Calculated properties

- Cs2RbK3H6 (space group C2/m): r2SCAN+rVV10 mean Bader charge on cesium atoms 0.74 e, mean Bader charge on rubidium atoms 0.77 e, mean Bader charge on potassium atoms 0.79 e, mean Bader charge on hydrogen atoms -0.77 e
- Al3La2Si4 (space group Cmce, no. 64): r2SCAN mean Bader charge on lanthanum atoms 1.39 e, mean Bader charge on aluminum atoms 1.49 e, mean Bader charge on silicon atoms -1.81 e
- Rh5Sn (space group C2/m, no. 12): r2SCAN mean Bader charge on rhodium atoms -0.17 e, mean Bader charge on tin atoms 0.87 e
- GaSn (space group Pmmn, no. 59): r2SCAN mean Bader charge on gallium atoms -0.09 e, mean Bader charge on tin atoms 0.09 e
- Hf3N6Sc2Ti (space group C2/m, no. 12): r2SCAN mean Bader charge on scandium atoms 1.78 e, mean Bader charge on hafnium atoms 2.15 e, mean Bader charge on titanium atoms 1.72 e, mean Bader charge on nitrogen atoms -1.96 e
- Ni2Pt3Zn4 (space group C2/m): r2SCAN mean Bader charge on nickel atoms 0.12 e, mean Bader charge on platinum atoms -0.77 e, mean Bader charge on zinc atoms 0.52 e
- Sc4SbTe2Se (space group P2/m): r2SCAN mean Bader charge on scandium atoms 1.55 e, mean Bader charge on antimony atoms -1.76 e, mean Bader charge on tellurium atoms -1.39 e, mean Bader charge on selenium atoms -1.67 e
- AgAu4Ca (space group F-43m, no. 216): r2SCAN mean Bader charge on calcium atoms 1.48 e, mean Bader charge on silver atoms 0.03 e, mean Bader charge on gold atoms -0.38 e
- As2CrLa (space group R-3m, no. 166): r2SCAN mean Bader charge on lanthanum atoms 1.58 e, mean Bader charge on chromium atoms 1.00 e, mean Bader charge on arsenic atoms -1.29 e
- KNa2NpO5 (space group Immm, no. 71): r2SCAN mean Bader charge on potassium atoms 0.87 e, mean Bader charge on sodium atoms 0.89 e, mean Bader charge on neptunium atoms 2.88 e, mean Bader charge on oxygen atoms -1.11 e
- Cu3La2Pd (space group Pmm2, no. 25): r2SCAN mean Bader charge on lanthanum atoms 1.48 e, mean Bader charge on palladium atoms -1.09 e, mean Bader charge on copper atoms -0.62 e
- pentaniobium trisilicide (space group I4/mcm, no. 140): r2SCAN mean Bader charge on niobium atoms 0.74 e, mean Bader charge on silicon atoms -1.24 e
- S3TiV (space group R-3, no. 148): r2SCAN mean Bader charge on titanium atoms 1.81 e, mean Bader charge on vanadium atoms 1.42 e, mean Bader charge on sulfur atoms -1.08 e
- Fe11VY (space group Imm2, no. 44): r2SCAN mean Bader charge on yttrium atoms 1.67 e, mean Bader charge on vanadium atoms 0.84 e, mean Bader charge on iron atoms -0.23 e
- Ir2La6PdRh (space group R3, no. 146): r2SCAN mean Bader charge on lanthanum atoms 1.21 e, mean Bader charge on rhodium atoms -1.74 e, mean Bader charge on iridium atoms -1.99 e, mean Bader charge on palladium atoms -1.52 e
- Al2NPtTi3 (space group Fd-3m, no. 227): r2SCAN mean Bader charge on titanium atoms 1.34 e, mean Bader charge on platinum atoms -4.20 e, mean Bader charge on aluminum atoms 1.05 e, mean Bader charge on nitrogen atoms -1.92 e
- monticellite (CaMgSiO4) (space group Pnma): r2SCAN mean Bader charge on calcium atoms 1.63 e, mean Bader charge on magnesium atoms 1.76 e, mean Bader charge on silicon atoms 3.29 e, mean Bader charge on oxygen atoms -1.67 e
- DyRhIn5 (space group P4/mmm): r2SCAN mean Bader charge on dysprosium atoms 1.36 e, mean Bader charge on rhodium atoms -0.99 e, mean Bader charge on indium atoms -0.08 e
- Al7AuCa2 (space group P-4m2, no. 115): r2SCAN mean Bader charge on calcium atoms 1.37 e, mean Bader charge on gold atoms -2.31 e, mean Bader charge on aluminum atoms -0.06 e
- Mn5Sb4 (space group P-6m2): r2SCAN mean Bader charge on manganese atoms 0.51 e, mean Bader charge on antimony atoms -0.64 e
- F9FrZn3 (space group P6/mmm, no. 191): r2SCAN mean Bader charge on francium atoms 0.96 e, mean Bader charge on zinc atoms 1.71 e, mean Bader charge on fluorine atoms -0.68 e
- La7SbS5 (space group Cmcm): r2SCAN+rVV10 mean Bader charge on lanthanum atoms 1.40 e, mean Bader charge on antimony atoms -1.87 e, mean Bader charge on sulfur atoms -1.59 e
- AgBa2InTe5 (space group Cmc2_1, no. 36): r2SCAN+rVV10 mean Bader charge on silver atoms 0.08 e, mean Bader charge on barium atoms 1.41 e, mean Bader charge on indium atoms 0.82 e, mean Bader charge on tellurium atoms -0.75 e
- Br5Cs2Tl (space group Pnma, no. 62): r2SCAN+rVV10 mean Bader charge on cesium atoms 0.85 e, mean Bader charge on thallium atoms 1.10 e, mean Bader charge on bromine atoms -0.56 e
- In2Mg3Ti3 (space group Amm2, no. 38): r2SCAN mean Bader charge on magnesium atoms 1.42 e, mean Bader charge on titanium atoms 0.08 e, mean Bader charge on indium atoms -2.26 e
- Fe3MgO14P4 (space group P2_1/c, no. 14): r2SCAN+U mean Bader charge on magnesium atoms 1.81 e, mean Bader charge on iron atoms 1.54 e, mean Bader charge on phosphorus atoms 3.88 e, mean Bader charge on oxygen atoms -1.57 e
- CrNi5Rh6 (space group Cmmm): r2SCAN mean Bader charge on chromium atoms 0.99 e, mean Bader charge on nickel atoms 0.16 e, mean Bader charge on rhodium atoms -0.30 e
- Mg3Pd3Sc (space group R3m, no. 160): r2SCAN mean Bader charge on scandium atoms 1.52 e, mean Bader charge on magnesium atoms 1.52 e, mean Bader charge on palladium atoms -2.03 e
- LaYPd4Ga2 (space group P-6m2): r2SCAN mean Bader charge on lanthanum atoms 1.54 e, mean Bader charge on yttrium atoms 1.77 e, mean Bader charge on palladium atoms -0.92 e, mean Bader charge on gallium atoms 0.19 e
- Al4Pd3Ru (space group P4/mmm, no. 123): r2SCAN mean Bader charge on ruthenium atoms -2.49 e, mean Bader charge on palladium atoms -1.71 e, mean Bader charge on aluminum atoms 1.91 e
- AlCuV2 (space group I4/mmm, no. 139): r2SCAN mean Bader charge on vanadium atoms 0.47 e, mean Bader charge on copper atoms -1.44 e, mean Bader charge on aluminum atoms 0.49 e
- P3ScSr3 (space group P2_1/c, no. 14): r2SCAN+rVV10 mean Bader charge on strontium atoms 1.43 e, mean Bader charge on scandium atoms 1.60 e, mean Bader charge on phosphorus atoms -1.97 e